## BaCrO2 (P4/mmm)
DFT-PBE results
net moment per formula unit: 0.00 μB

## hexagonal ReSbBr (P-6m2)
DFT (r2SCAN) results
remark: another spin order may be lower
net moment: 1.43 μB/formula unit

## cubic Mg2Na (Fd-3m)
DFT (r2SCAN) results
magnetic moment: 0.00 μB per formula unit

## rhombohedral Bi2Sb2Te3 (R-3m)
DFT-PBE results
magnetic moment: 0.00 μB/formula unit

## tetragonal Pt2MnSr2O7 (P-421m)
PBE+U results
remark: another spin order may be lower
total spin moment: 3.13 μB/formula unit

## rock-salt CrN (Fm-3m)
hybrid DFT (HSE06) results
net moment per formula unit: 0.00 μB

## orthorhombic Zn2Zr4O (Pbam)
DFT (r2SCAN) results
total magnetic moment per formula unit: 0.00 μB

## orthorhombic CrTi3CN (Amm2)
vdW-DF2 results
net moment m per formula unit: 0.31 μ_B

## orthorhombic CoAgF4 (Cmmm)
r2SCAN+U results
net magnetic moment: 0.00 μB per formula unit

## tetragonal Bi3PbIn4 (I4/mcm)
r2SCAN+rVV10 results
total spin moment: 0.00 μB per formula unit

## Sc3Cu4 (I4/mmm)
DFT (r2SCAN) results
total spin moment: 0.00 μB per formula unit

## VAu (P4/nmm)
r2SCAN+rVV10 results
remark: other calculations of this phase find no net moment
magnetic moment: 0.91 μB/formula unit

## monoclinic tin(IV) oxide (P21/c)
r2SCAN+rVV10 results
magnetic moment: 0.00 μB/formula unit

## Mg14TiVO16 (P4/mmm)
r2SCAN+U results
magnetic moment: 0.00 μB per formula unit

## hexagonal AlNb4C2 (P63/mmc)
DFT (r2SCAN) results
magnetic moment: 0.00 μB/formula unit

## hexagonal GaCr3C2 (P63/mmc)
HSEsol results
magnetic moment: 6.49 μB per formula unit

## Mn3Co2As5 (R-3m)
DFT (r2SCAN) results
total magnetic moment: 12.5 μB/formula unit

## Cs2V5O13 (I4mm)
r2SCAN+U results
net magnetic moment: 0.00 μB/formula unit

## orthorhombic In2Fe3Ag5S10 (Pmm2)
DFT (r2SCAN) results
total spin moment: 0.00 μB per formula unit

## tetragonal OsLaGe3 (I4mm)
DFT-PBE results
total spin moment: 0.00 μB per formula unit

## tetragonal AgPdV3 (I4mm)
DFT (r2SCAN) results
total magnetic moment: 0.00 μB per formula unit

## monoclinic NiLa3 (P21/m)
DFT (r2SCAN) results
magnetic moment: 0.3 μB/formula unit

## tetragonal Bi2RhSr (P4/nmm)
r2SCAN+rVV10 results
remark: the magnetic order is undecided
magnetic moment: 0.39 μB/formula unit

## cubic Pd3LiH4 (Pm-3m)
DFT (r2SCAN) results
net moment: 0.00 μB/formula unit

## spinel Rh2CuS4
vdW-DF-cx results
net moment m per formula unit: 0.00 μ_B

## Co2Cu7 (P-31m)
DFT (r2SCAN) results
remark: another spin order may be lower
total spin moment: 3.38 μB per formula unit

## tetragonal Pd6MnNb (P4/mmm)
DFT (r2SCAN) results
total magnetic moment: 4.66 μB/formula unit

## monoclinic ZnMg2Te3 (Cc)
r2SCAN+rVV10 results
magnetic moment per formula unit: 0.00 μB

## rhombohedral Ti2PbBaO6 (R3m)
DFT (r2SCAN) results
magnetic moment: 0.00 μB/formula unit

## CsVI6 (C2/m)
DFT-PBEsol results
remark: another spin order may be lower
total magnetic moment: 0.89 μB/formula unit

## tetragonal Pt3Fe3TaSc (P-4m2)
rSCAN results
remark: another spin order may be lower
net moment per formula unit: 5.82 μB

## tetragonal VMgF4 (I41md)
r2SCAN+U results
net magnetic moment: 0.00 μB per formula unit